When Zr₄VNi₄P₄ (I4/m) is calculated with r²SCAN, the elastic stiffness constant C11 is 302 GPa, the elastic stiffness constant C12 is 112 GPa, the elastic stiffness constant C13 is 137 GPa, the elastic stiffness constant C33 is 311 GPa, the elastic stiffness constant C44 is 120 GPa and the elastic stiffness constant C66 is 96.7 GPa.
When Rb₃VCl₆ (C2/c) is calculated with r2SCAN+U+rVV10, the elastic stiffness constant C44 is 11.2 GPa, the elastic stiffness constant C55 is 10.9 GPa, the elastic stiffness constant C66 is 10.1 GPa, the elastic stiffness constant C15 is -0.3 GPa, the elastic stiffness constant C25 is 1.1 GPa and the elastic stiffness constant C35 is 1.2 GPa.
When AlTaS₄ (P2/m) is calculated with r2SCAN+rVV10, the elastic stiffness constant C44 is 6.8 GPa, the elastic stiffness constant C55 is 4.4 GPa, the elastic stiffness constant C66 is 50.2 GPa, the elastic stiffness constant C15 is 1.8 GPa, the elastic stiffness constant C25 is -1.0 GPa and the elastic stiffness constant C35 is -0.1 GPa.
We ran r²SCAN on Ag₂AuZn₄ (Cmmm) and found that its elastic stiffness constant C11 is 125 GPa, its elastic stiffness constant C12 is 96.4 GPa, its elastic stiffness constant C13 is 87.1 GPa, its elastic stiffness constant C22 is 175 GPa, its elastic stiffness constant C23 is 58.9 GPa and its elastic stiffness constant C33 is 143 GPa.
When Sc₂SnP (Cmcm) is calculated with r²SCAN, the elastic stiffness constant C44 is 34.8 GPa, the elastic stiffness constant C55 is 79.9 GPa and the elastic stiffness constant C66 is 44.7 GPa.
When Ca₂AgZn₃ (Cm) is calculated with r²SCAN, the elastic stiffness constant C46 is 8.2 GPa.
We ran r²SCAN on Ba4Hf3O10 (I4/mmm) and found that its elastic stiffness constant C11 is 294 GPa, its elastic stiffness constant C12 is 73.4 GPa, its elastic stiffness constant C13 is 75.7 GPa, its elastic stiffness constant C33 is 253 GPa, its elastic stiffness constant C44 is 64.0 GPa and its elastic stiffness constant C66 is 85.5 GPa.
We ran r²SCAN on W₂FePt (P4/mmm) and found that its elastic stiffness constant C11 is 367 GPa, its elastic stiffness constant C12 is 283 GPa, its elastic stiffness constant C13 is 187 GPa, its elastic stiffness constant C33 is 400 GPa, its elastic stiffness constant C44 is 160 GPa and its elastic stiffness constant C66 is 241 GPa.
We ran r²SCAN on La2Co4InGe3 (P-4m2) and found that its elastic stiffness constant C11 is 147 GPa, its elastic stiffness constant C12 is 36.8 GPa, its elastic stiffness constant C13 is 70.1 GPa, its elastic stiffness constant C33 is 140 GPa, its elastic stiffness constant C44 is 62.2 GPa and its elastic stiffness constant C66 is 56.7 GPa.
We ran r²SCAN on CsCl-type FeSi and found that its elastic stiffness constant C11 is 525 GPa, its elastic stiffness constant C12 is 147 GPa and its elastic stiffness constant C44 is 112 GPa.
We ran r²SCAN on Ca₂MgPt₄Ga₃ (P-4m2) and found that its elastic stiffness constant C11 is 138 GPa, its elastic stiffness constant C12 is 90.8 GPa, its elastic stiffness constant C13 is 93.5 GPa, its elastic stiffness constant C33 is 172 GPa, its elastic stiffness constant C44 is 37.4 GPa and its elastic stiffness constant C66 is 54.0 GPa.
When Ca2UO5 (P21/c) is calculated with r²SCAN, the elastic stiffness constant C11 is 158 GPa, the elastic stiffness constant C12 is 62.5 GPa, the elastic stiffness constant C13 is 55.3 GPa, the elastic stiffness constant C22 is 174 GPa, the elastic stiffness constant C23 is 68.1 GPa and the elastic stiffness constant C33 is 196 GPa.
When La₃Ni₂Ge₇ (Cmmm) is calculated with r²SCAN, the elastic stiffness constant C11 is 169 GPa, the elastic stiffness constant C12 is 48.8 GPa, the elastic stiffness constant C13 is 57.0 GPa, the elastic stiffness constant C22 is 174 GPa, the elastic stiffness constant C23 is 50.4 GPa and the elastic stiffness constant C33 is 158 GPa.
When SrNi₃Zn₉ (C2/m) is calculated with r²SCAN, the elastic stiffness constant C46 is -1.7 GPa.
We ran r2SCAN+rVV10 on CsK2O (P-1) and found that its elastic stiffness constant C44 is 0.5 GPa, its elastic stiffness constant C55 is 0.6 GPa, its elastic stiffness constant C66 is 4.8 GPa, its elastic stiffness constant C14 is -0.1 GPa, its elastic stiffness constant C15 is 0.0 GPa and its elastic stiffness constant C16 is 0.2 GPa.
We ran r2SCAN+rVV10 on As2SeS2 (P21/c) and found that its elastic stiffness constant C44 is 27.5 GPa, its elastic stiffness constant C55 is 21.0 GPa, its elastic stiffness constant C66 is 12.7 GPa, its elastic stiffness constant C15 is -6.8 GPa, its elastic stiffness constant C25 is -5.0 GPa and its elastic stiffness constant C35 is -5.4 GPa.
We ran r²SCAN on Y2Pd3 (Immm) and found that its elastic stiffness constant C44 is 19.3 GPa, its elastic stiffness constant C55 is 37.5 GPa and its elastic stiffness constant C66 is 43.4 GPa.
When KNaSnF₆ (Pna2₁) is calculated with r²SCAN, the elastic stiffness constant C44 is 17.9 GPa, the elastic stiffness constant C55 is 10.2 GPa and the elastic stiffness constant C66 is 19.9 GPa.
When Ba₃Ca₃Mo₂N₈ (P2₁2₁2₁) is calculated with r²SCAN, the elastic stiffness constant C11 is 130 GPa, the elastic stiffness constant C12 is 36.9 GPa, the elastic stiffness constant C13 is 33.5 GPa, the elastic stiffness constant C22 is 134 GPa, the elastic stiffness constant C23 is 42.3 GPa and the elastic stiffness constant C33 is 121 GPa.
When BaSr₂Sb₂ (P-3m1) is calculated with r2SCAN+rVV10, the elastic stiffness constant C11 is 52.6 GPa, the elastic stiffness constant C12 is 24.3 GPa, the elastic stiffness constant C13 is 23.1 GPa, the elastic stiffness constant C33 is 23.2 GPa, the elastic stiffness constant C44 is 22.9 GPa and the elastic stiffness constant C14 is -1.8 GPa.
When RbZn2(HPO4)(PO4) (P-1) is calculated with r²SCAN, the elastic stiffness constant C24 is -4.3 GPa, the elastic stiffness constant C25 is 3.3 GPa, the elastic stiffness constant C26 is 2.5 GPa, the elastic stiffness constant C34 is -2.6 GPa, the elastic stiffness constant C35 is -1.1 GPa and the elastic stiffness constant C36 is -1.3 GPa.
When FePt₈Cu₂ (C2/m) is calculated with r²SCAN, the elastic stiffness constant C44 is 107 GPa, the elastic stiffness constant C55 is 57.2 GPa, the elastic stiffness constant C66 is 104 GPa, the elastic stiffness constant C15 is -17.0 GPa, the elastic stiffness constant C25 is 2.7 GPa and the elastic stiffness constant C35 is 9.5 GPa.
When InSbTe2 (R-3m) is calculated with r2SCAN+rVV10, the elastic stiffness constant C11 is 75.9 GPa, the elastic stiffness constant C12 is 20.4 GPa, the elastic stiffness constant C13 is 29.4 GPa, the elastic stiffness constant C33 is 51.0 GPa, the elastic stiffness constant C44 is 44.8 GPa and the elastic stiffness constant C14 is 21.8 GPa.
When C₄H₁₄Cl₄HgN₂ (P2₁/c) is calculated with r2SCAN+rVV10, the elastic stiffness constant C46 is -2.8 GPa.